Rb2PoBr2Cl4 [I4/m, tetragonal] | r²SCAN+rVV10 | average Bader charge of Rb 0.88 e | average Bader charge of Po 1.88 e | average Bader charge of Br -0.56 e | average Bader charge of Cl -0.63 e
GaMgLi2 [R-3m, rhombohedral] | r2SCAN | ρ 2.57 g/cc | formation energy with respect to competing phases 35 meV atom⁻¹ | cohesive energy (E_coh) 2.15 eV atom⁻¹ | density of states at the Fermi energy 0.28 per eV per atom
La6AgIn [I4/mmm] | r2SCAN | average Bader charge of La 0.44 e | average Bader charge of Ag -1.23 e | average Bader charge of In -1.43 e
C3H5N9 [P-1, triclinic], (001)-plane biaxial strain: +1.5% | r²SCAN+D3(BJ)-ATM | theoretical bandgap 3.6 eV
CrFe3O8 [Cmmm, orthorhombic] | r2SCAN (remark: the magnetic order is undecided) | magnetic moment per atom 0.2 Bohr magnetons per atom
α-quartz SiO2 [P3221], B on Si's site next to interstitial Li | HSE06 | (0/+) thermodynamic transition level above the valence band edge 0.68 eV | (0/+) thermodynamic transition level below the conduction band edge 7.10 eV
Al2CaKF9 [C2221, orthorhombic] | HSE06 | theoretical smallest direct gap 9.75 eV | theoretical band-gap energy (incl. SOC) 9.75 eV
RhZrB4 [Pbam, orthorhombic] | r2SCAN | R(450 nm) 46 % | R(550 nm) 49 % | R(633 nm) 47 % | R(650 nm) 48 %
YScGa4 [Immm] | r2SCAN | real part of the dielectric function at 633 nm 5.0 | imaginary permittivity ε″ at 633 nm 17
Cd2TeSe [P-4m2, tetragonal], nitrogen substitutional on tellurium | HSE06 | (-/0) thermodynamic transition level above the valence band edge 0.06 eV | (-/0) thermodynamic transition level below the conduction band edge 1.29 eV
ZrS3 [Cmcm, orthorhombic], bromine substitutional on sulfur, 4c position, (x, y, z) = (0, 0.72, 0.25) | r²SCAN+rVV10 with HSE06 band edges | (-/+) thermodynamic transition level above the valence band edge 1.45 eV | (-/+) thermodynamic transition level below the conduction band edge 0.37 eV
C18H18ClNO [P-1, triclinic] | r²SCAN+rVV10 shifted to the HSE06 gap | E_onset (direct absorption, α = 1/μm) 3.89 eV | theoretical energy difference ΔE (absorption onset minus band gap) 0.05 eV | E_onset (direct absorption, α = 10/μm) 3.95 eV | absorption coefficient at 589 nm from direct transitions 0.00 per μm | ideal solar cell efficiency for a 0.5 μm thick absorber with direct absorption only 0.1 %
sillenite Bi12SiO20, holes | HSE06 + SOC | (S²σ/τ)_max at T = 300 K 11 ×10¹⁰ W/(m K² s) | (S²σ/τ)_max at T = 600 K 20 ×10¹⁰ W/(m K² s) | (S²σ/τ)_max at T = 900 K 23 ×10¹⁰ W/(m K² s)
SnAl3CdAs5 [P1, triclinic] | r2SCAN | magnetic moment per atom 0.0 Bohr magnetons per atom
CaCuRhF6 [P42nm] | HSE06 | theoretical bandgap 1.7 eV
AlGaMn6 [P4/mmm, tetragonal] | r2SCAN | PDOS(EF) of manganese 3d orbitals per eV per atom of Mn 0.63 | PDOS(EF) of gallium 4s orbitals per eV per atom of Ga 0.045 | PDOS(EF) of gallium 4p orbitals per eV per atom of Ga 0.40 | PDOS(EF) of aluminum 3p orbitals per eV per atom of Al 0.29